compound  symmetry  system  theory  result
monoclinic Dy2O3  -  carbon-on-oxygen substitution (C(O)), Wyck. 2a, frac. coords. 0 0 0, most defect-favoring growth limit  r2SCAN with HSE06 band edges  formation energy with Fermi level at valence band top (charge +4) -6.48 eV; formation energy with Fermi level at valence band top (charge +3) -4.28 eV; formation energy with Fermi level at valence band top (charge +1) 1.20 eV; formation energy with Fermi level at valence band top (charge 0) 3.02 eV; formation energy with Fermi level at valence band top (charge -1) 5.92 eV; formation energy with Fermi level at valence band top (charge -2) 9.52 eV
cubic ZnSe(100) grown on cubic CaS(100)  -  -  r2SCAN+rVV10 with HSE06 band edges  valence offset (film less substrate) 0.881 eV; conduction offset (film less substrate) -0.173 eV
GeMnRhTi  F-43m, No. 216  (001)-plane biaxial strain: -1.6%  LDA  energy relative to the unstrained cell 8.855 meV/atom; mean in-plane stress, positive in tension -7.103 GPa
Cs2CuF8  C2/m  -  r2SCAN  energy above hull 27 meV/atom; cohesive energy 2.92 eV/atom; density 3.96 g/cm³
Cu2SrZn  R-3m, No. 166  -  r2SCAN  resistivity times mean free path along worst axis 27.4 ×10⁻¹⁶ Ω m²
BaCa3Pd  I4mm, No. 107  -  r2SCAN+rVV10  width of hyperbolic range 0.00 eV; mean interband ε2 from 800 to 2500 nm 32
AgBa2Sn2Zn  P-6m2, No. 187  -  r2SCAN  states at the Fermi level per eV per atom of its element (Ba 5d) 0.26; states at the Fermi level per eV per atom of its element (Ag 4d) 0.083; states at the Fermi level per eV per atom of its element (Zn 3d) 0.007; states at the Fermi level per eV per atom of its element (Sn 5s) 0.010; states at the Fermi level per eV per atom of its element (Sn 5p) 0.77
TaFeNi2  I4/mmm  -  BEEF-vdW  density of states within about 0.2 eV of the Fermi level 0.752 states/eV per atom; mean Fermi velocity 2.920 10⁵ m/s; spin polarisation near the Fermi level -56.63 %; largest spin moment on one atom 1.903 μB; energy relative to the Amm2 structure -1.40 meV/atom